First-principles data

Al3FeSr2O8 in P21, at T = 600 K
functional: r²SCAN+U
lattice thermal conductivity: 1.5 W/(m K)
isotopically pure lattice thermal conductivity: 1.5 W/(m K)
lattice thermal conductivity in 100 nm grains: 1.4 W/(m K)
lattice thermal diffusivity: 0.57 mm²/s
isochoric heat capacity: 2.67 MJ/(m³ K)
heat capacity weighted anharmonic linewidth percent of frequency: 5.4

AgRb2Sb in Cmcm, at T = 300 K
functional: r²SCAN+rVV10
lattice thermal conductivity (a): 0.92 W/(m K)
lattice thermal conductivity (b): 0.64 W/(m K)
lattice thermal conductivity (c): 0.79 W/(m K)